Simulation summary

* Cs2Na3LiP2 in Pm: r2SCAN volume of the conventional unit cell 242.8 Å³, number of formula units Z 1
* Re₂TaB in Cmcm: PBEsol volume of the conventional unit cell (Z = 4) 206.6 Å³, volume per atom 12.91 Å³